{"compound": "OsCaBa2N4", "space_group": "Pmmn", "system": "Mössbauer hyperfine parameters of 189Os", "method": "r²SCAN", "δ(Os) relative to the ¹⁸⁹Ir source [mm/s]": -2.26}